Computed values

formula; space group; theory; unit cell volume [Å³]; number of atoms in the cell
Au1 Sb1 Si1; Cc, no. 9; r2SCAN+D4; 282.8; 12